With r²SCAN, we obtain for a (100) slab of FePt2Zn in P4/mmm, no. 123 (outermost layer FeZn, subsurface 2 Pt) an E_vac − EF of 3.7 eV.
With r2SCAN-L, we obtain for a (110) slab of Ta3MnRu2 in P4/mmm, no. 123 (8.6 Å thick) an E_vac − EF of 4.5 eV.
With r²SCAN, we obtain for a (210) slab of SrAuCd in Pnma, no. 62 an E_vac − EF of 3.0 eV.
With r²SCAN, we obtain for a (20-21) slab of KNi2Ga9 in P-62m, no. 189 (non-spin-polarized) an E_vac − EF of 4.0 eV.
Calculations on a (20-3) slab of Tm5S7 in C2/m, no. 12 with r2SCAN+rVV10 yield an E_vac − EF of 3.9 eV.
Calculations on the (100) surface of WPd8 in I4/mmm (8.2 Å film) with r²SCAN yield an E_vac − EF of 4.8 eV.
With r²SCAN, we obtain for the (011) surface of RuP in Pnma (ending in P over Ru) an E_vac − EF of 5.2 eV.
Calculations on a (010) slab of Ag3SeF2 in Immm, no. 71 (outermost layer Ag3SeF2, subsurface Ag3SeF2) with r²SCAN yield an E_vac − EF of 5.3 eV.